With r²SCAN+rVV10 with HSE06 band edges, we obtain for P on Si's site in orthorhombic SiS2 (Ibam) a zero phonon line (hole capture at charge 0) of 2.04 eV, a relaxation energy (hole capture at charge 0) of 0.83 eV, a mean phonon energy (hole capture at charge 0) of 37 meV, a lower bound on the Huang Rhys factor (hole capture at charge 0) of 22.1, a classical barrier to nonradiative capture (hole capture at charge 0) of 0.45 eV and an emission peak if radiative (hole capture at charge 0) of 1.22 eV.
Calculations on Li on Sr's site in SrCa4O5 (C2/m) with r²SCAN with HSE06 band edges (remark: further charges may be stable) yield a zero phonon line (electron capture at charge 0) of 4.25 eV, a relaxation energy (electron capture at charge 0) of 0.92 eV, a mean phonon energy (electron capture at charge 0) of 52 meV, a lower bound on the Huang Rhys factor (electron capture at charge 0) of 17.7, a classical barrier to nonradiative capture (electron capture at charge 0) of 2.99 eV and an emission peak if radiative (electron capture at charge 0) of 3.33 eV.
With r²SCAN with HSE06 band edges, we obtain for W at the Mo position in Mo2 O11 P2 (Pnma) (site 4c at -0.0 0.25 0.22) a zero phonon line (electron capture at charge +1) of 3.08 eV, a relaxation energy (electron capture at charge +1) of 1.34 eV, a mean phonon energy (electron capture at charge +1) of 69 meV, a lower bound on the Huang Rhys factor (electron capture at charge +1) of 19.4, a classical barrier to nonradiative capture (electron capture at charge +1) of 0.57 eV and an emission peak if radiative (electron capture at charge +1) of 1.74 eV.
Calculations on H at an interstitial site in O12 Tm6 U1 (R3̄) with r²SCAN with HSE06 band edges (remark: further charges may be stable) yield a zero phonon line (hole capture at charge 0) of 2.68 eV, a relaxation energy (hole capture at charge 0) of 0.72 eV, a mean phonon energy (hole capture at charge 0) of 77 meV, a lower bound on the Huang Rhys factor (hole capture at charge 0) of 9.4, a classical barrier to nonradiative capture (hole capture at charge 0) of 1.34 eV and an emission peak if radiative (hole capture at charge 0) of 1.96 eV.